Crystal, Space group, Method, Result
NaYb2TaO6, "Pmn21, orthorhombic", r²SCAN, Yb-projected spin moment magnitude from a calculation with spin-orbit coupling 0.85 μB; total spin magnetization with SOC 1.83 μB per formula unit
K3Tl2US6, P-1, r²SCAN+rVV10, U-projected spin moment magnitude from a calculation with spin-orbit coupling 0.51 μB
K4ThPu3Se8, R-3m, r²SCAN+rVV10, Pu-projected spin moment magnitude from a calculation with spin-orbit coupling 4.86 μB; total spin magnetization with SOC 15.54 μB per formula unit
Y2Sc2Sn2O, "I4/mmm, tetragonal", r²SCAN, Y-projected spin moment magnitude from a calculation with spin-orbit coupling 0.17 μB; Sc-projected spin moment magnitude from a calculation with spin-orbit coupling 0.17 μB; total spin magnetization with SOC 1.67 μB per formula unit
KSr2OsO5, Immm, r²SCAN, Os-projected spin moment magnitude from a calculation with spin-orbit coupling 1.16 μB
Na4Sc3UTe8, "R-3m, rhombohedral", r²SCAN+rVV10, U-projected spin moment magnitude from a calculation with spin-orbit coupling 2.55 μB
Ni9PtGe2, P4/mmm, r²SCAN, Pt-projected spin moment magnitude from a calculation with spin-orbit coupling 0.32 μB; total spin magnetization with SOC 3.71 μB per formula unit
Zr3Mn2Pt, "P4/mmm, tetragonal", r²SCAN, Mn-projected spin moment magnitude from a calculation with spin-orbit coupling 3.48 μB
LiIrF6, R-3, r²SCAN, Ir-projected spin moment magnitude from a calculation with spin-orbit coupling 0.78 μB
EuPt4In, "F-43m, cubic", r²SCAN, Eu-projected spin moment magnitude from a calculation with spin-orbit coupling 6.61 μB; total spin magnetization with SOC 6.53 μB per formula unit
Ni2Pt, "Pm, monoclinic", r²SCAN, Ni-projected spin moment magnitude from a calculation with spin-orbit coupling 0.88 μB; Pt-projected spin moment magnitude from a calculation with spin-orbit coupling 0.38 μB; total spin magnetization with SOC 1.98 μB per formula unit
Zr4CoIr, "I422, tetragonal", r²SCAN, Co-projected spin moment magnitude from a calculation with spin-orbit coupling 0.91 μB
AuPuBr6, "C2/m, monoclinic", r²SCAN+rVV10, Au-projected spin moment magnitude from a calculation with spin-orbit coupling 0.37 μB; Pu-projected spin moment magnitude from a calculation with spin-orbit coupling 3.85 μB
Cs4MnSbCl12, P4/mmm, r²SCAN+U+rVV10, Mn-projected spin moment magnitude from a calculation with spin-orbit coupling 3.77 μB
LiBa3IrO6, C2/c, r²SCAN, Ir-projected spin moment magnitude from a calculation with spin-orbit coupling 0.73 μB
Mg4MnPt15, P4/mmm, r²SCAN, Mn-projected spin moment magnitude from a calculation with spin-orbit coupling 4.03 μB
CeNiBi2, P4/nmm, r²SCAN+rVV10, Ce-projected spin moment magnitude from a calculation with spin-orbit coupling 0.95 μB
LaEu2SnN, P4/mmm, r²SCAN+rVV10, Eu-projected spin moment magnitude from a calculation with spin-orbit coupling 6.58 μB; N-projected spin moment magnitude from a calculation with spin-orbit coupling 0.17 μB; total spin magnetization with SOC 13.94 μB per formula unit
BFO (BiFeO3), "C2/c, monoclinic", r²SCAN+U, Fe-projected spin moment magnitude from a calculation with spin-orbit coupling 3.92 μB
Co2Sb3, "R-3c, rhombohedral", r²SCAN, Co-projected spin moment magnitude from a calculation with spin-orbit coupling 0.40 μB; total spin magnetization with SOC 0.77 μB per formula unit
TaMnGe, "Pnma, orthorhombic", r²SCAN, Ta-projected spin moment magnitude from a calculation with spin-orbit coupling 0.21 μB; Mn-projected spin moment magnitude from a calculation with spin-orbit coupling 2.49 μB; total spin magnetization with SOC 2.16 μB per formula unit
CsZnPuCl6, P312, r²SCAN+rVV10, Pu-projected spin moment magnitude from a calculation with spin-orbit coupling 4.54 μB; total spin magnetization with SOC 4.86 μB per formula unit
YbNbF7, P21/m, r²SCAN, Yb-projected spin moment magnitude from a calculation with spin-orbit coupling 0.47 μB; Nb-projected spin moment magnitude from a calculation with spin-orbit coupling 0.28 μB
BiAmO3, "C2/m, monoclinic", r²SCAN, Am-projected spin moment magnitude from a calculation with spin-orbit coupling 5.20 μB